Q: What does r2SCAN+rVV10 give for AlCr3VTe8 (space group R3m)?
A: The magnetization M is 0.8 μ_B/atom.

Q: What does HSE06 hybrid DFT give for S on N's site next to interstitial H in BN (space group F-43m) (remark: shallow levels aren't counted)?
A: The most negative thermodynamically stable charge state is 0 e.

Task: estimate the r2SCAN meta-GGA result for La₂Ir₄GaSi₃ (space group P4̄m2, no. 115).
Answer: modulus of elasticity in shear 59.2 GPa, elastic modulus 159 GPa, Poisson's coefficient ν 0.35, mass density 11.2 g/cm3, hydrostatic bulk modulus 172 GPa and universal anisotropy 0.27

Q: What does r2SCAN, against HSE06's band edges give for Pt on Zn's site in Zn2PtO4 (space group P1)?
A: The donor transition level below the conduction band minimum is 0.57 eV and the ionisation energy of the defect's deepest level with respect to the closer band edge is 1.09 eV.

Q: What does r2SCAN meta-GGA give for Y3AuZn2 (space group P4/mmm)?
A: The Fermi-level density of states g(E_F) in the presence of SOC is 0.69 per eV per atom.

Task: estimate the r2SCAN+U result for SrCo₂GeO₆ (space group Pnma, no. 62).
Answer: mass density 6.02 g/cm3

Task: estimate the r2SCAN meta-GGA result for ZrNi₉Al₂ (space group P4/mmm, no. 123).
Answer: V_zz at the Zr nucleus 0.76 ×10²¹ V/m², asymmetry parameter η of the Zr EFG tensor 0.00, absolute value of eQV_zz/h at the zirconium nucleus 3.21 MHz, highest pure quadrupole resonance frequency of zirconium 0.964 MHz, V_zz at the Al nucleus -0.07 ×10²¹ V/m² and asymmetry parameter η of the Al EFG tensor 0.00

Q: What does r2SCAN meta-GGA give for V₃Al₂N (space group P4₁32, no. 213)?
A: The V–N nearest-neighbor distance is 2.06 Å and the shortest Al–Al distance is 2.44 Å.

Task: estimate the r2SCAN meta-GGA result for LaY₄S₅ (space group Immm, no. 71).
Answer: real part of the relative permittivity at 633 nm -6.2 and imaginary part of the dielectric function at 633 nm 2.1

Q: What does r2SCAN meta-GGA give for MgHfNiRh (space group F4̄3m, no. 216)?
A: The stiffness coefficient c11 is 162 GPa, the stiffness coefficient c12 is 147 GPa and the stiffness coefficient c44 is 71.7 GPa.

Task: estimate the r2SCAN meta-GGA result for Co₂AlSi₂ (space group P3̄m1, no. 164) (+2% biaxial strain in the (0001) plane) (remark: without LO-TO splitting).
Answer: highest optical phonon frequency at Γ 447 cm^-1

Q: What does r2SCAN+rVV10 give for Rb₂NpO₂Cl₄ (space group C2/m, no. 12)?
A: The magnetic moment on the neptunium atom is 0.81 μ_B and the magnetic moment on the oxygen atom is -0.04 μ_B.

Q: What does r2SCAN meta-GGA give for Ag₂BeSnS₄ (space group I4̄, no. 82)?
A: The mass density is 4.61 g/cm3, the energy above the convex hull of competing phases is 2 meV/atom and the cohesive energy is 3.61 eV per atom.

Q: What does HSE06 + SOC give for the AlSb/Cd₀.₆₈₇₅Mg₀.₃₁₂₅Se₀.₈₇₅Te₀.₁₂₅ heterojunction, pseudomorphic on GaSb(110)?
A: The hole barrier from the first layer into the second layer is 1.329 eV, the computed band gap of the first layer is 1.433 eV and the computed band gap of the second layer is 1.763 eV.

Q: What does HSE06+BSE give for InAlCl₆ (space group C2, no. 5)?
A: The binding energy of the lowest zero-momentum exciton is 1.296 eV, the spectral position of the lowest-energy bright exciton is 4.292 eV and the refractive index at 589 nm including excitonic effects is 1.930.

Q: What does r2SCAN meta-GGA give for CaGa₂S₄ (space group P2₁/c, no. 14)?
A: The r2SCAN band gap without spin-orbit coupling is 2.82 eV.
When CaGa2S4 (orthorhombic, Fddd) is measured, the band gap is 4.2 eV.

Q: What does HSE06 hybrid DFT give for the (1 0 1̄) face of BaAu₂(SO₄)₄ (space group C2/m, no. 12) (top layer 2 O, then 2 O and S₂O₂, from the bulk band edges)?
A: The surface electron affinity (EA) is 5.7 eV.

Q: What does r2SCAN meta-GGA give for K₂BaS₁₂O₁₂ (space group P2/c, no. 13)?
A: The E_hull is 47 meV/atom, the cohesive energy is 4.01 eV per atom and the mass density is 2.40 g/cm3.

Q: What does DD-RSH-CAM give for the V_O defect in Pb₃GeO₅ (space group P2₁, no. 4) (site 2a at 0.12 0.69 0.89) (remark: further charges may be stable)?
A: The (+2/+1) charge transition level above the VBM is 2.04 eV, the (+2/+1) charge transition level below the CBM is 1.91 eV, the (+1/0) charge transition level above the VBM is 2.14 eV, the (+1/0) charge transition level below the CBM is 1.81 eV, the (0/-2) charge transition level above the VBM is 3.71 eV and the (0/-2) charge transition level below the CBM is 0.25 eV.

Task: estimate the r2SCAN + SOC result for holes in Cs2KSmCl6 (space group Fm-3m).
Answer: thermopower at 600 K for a doping level of 1e+18 cm⁻³ 799 uV/K, thermopower at 600 K for a doping level of 1e+19 cm⁻³ 600 uV/K, thermopower at 600 K for a doping level of 1e+20 cm⁻³ 402 uV/K and thermopower at 600 K for a doping level of 1e+21 cm⁻³ 202 uV/K

Task: estimate the r2SCAN meta-GGA result for NbV3Mo (space group C2/m).
Answer: d ln M/d ln V 12.5 and hydrostatic bulk modulus 166 GPa

Q: What does r2SCAN+rVV10 give for IrSe₂Br₁₂ (space group C2/m, no. 12)?
A: The E_hull is 12 meV/atom, the cohesive energy is 2.25 eV per atom, the mass density is 4.79 g/cm3 and the formation energy E_f calculated with spin–orbit coupling (SOC) is -0.202 eV per atom.

Task: estimate the DFT-LDA result for L12 Ag₃In (remark: without LO-TO splitting).
Answer: highest optical phonon frequency at Γ 165 cm^-1

Q: What does r2SCAN meta-GGA give for NaH2PO4·H2O (space group Pna21)?
A: The powder SHG coefficient is 0.19 pm/V, the d_max for E(2ω) ∥ E(ω) is 0.40 pm/V and the Miller coefficient is 0.111 pm/V.

Task: estimate the LDA (VWN) result for Ti3MnFe2 (space group P4/mmm) (remark: doubtful).
Answer: magnetization M 0.0 μ_B/atom

Task: estimate the r2SCAN meta-GGA result for the (1 0 0) face of GaVO₄ (space group I4̄, no. 82).
Answer: VBM depth below vacuum 8.6 eV

Q: What does r2SCAN+rVV10 with HSE06 band edges give for trigonal Sm₂O₂S(0001) on rock-salt HoN(100) (remark: 4f levels left out)?
A: The hole barrier from the film into the substrate is -1.71 eV and the electron barrier from the substrate into the film is 1.40 eV.

Task: estimate the HSE06 hybrid DFT result for MnPtTiO₆ (space group P3̄1c, no. 163).
Answer: maximum absolute site-projected moment within Mn spheres 2.64 μ_B

Task: estimate the r2SCAN + SOC result for CsAlMo₂O₈ (space group P3̄m1, no. 164).
Answer: VB spin splitting 0.00 meV, coefficient α of the SOC-induced valence-band spin splitting 0.00 eV Å, CB spin splitting 0.00 meV and spin-splitting coefficient α_CB 0.00 eV Å

Q: What does HSE06 on a learned potential's paths give for Sr vacancy (V_Sr) diffusion in scheelite-type SrMoO₄ (ion charge: 2, path: the easiest)?
A: The migration barrier is 1.73 eV.

Q: What does r2SCAN meta-GGA give for ScAg₂Ga₂ (space group R3̄m, no. 166)?
A: The L* is 78, the CIELAB a* (+ red, − green) is 2, the CIE 1976 b* coordinate is 3 and the C* (CIELAB color) is 3.

Task: estimate the r2SCAN+rVV10 result for Rb₂Sn₂Te₃ (space group C2/c, no. 15).
Answer: average volume of rubidium atoms by Bader partitioning 30.3 Å³, average volume of tin atoms by Bader partitioning 30.8 Å³ and average volume of tellurium atoms by Bader partitioning 49.7 Å³